First-principles data

tetragonal B4 Ca1 Ir4 (P4₂/n, no. 86) by r2SCAN => interband ε2 (3 eV) 16, interband ε2 (5 eV) 9.6
trigonal In1 Se3 Y1 (P3m1, no. 156) by r2SCAN+rVV10 => volume 29 Å³ per atom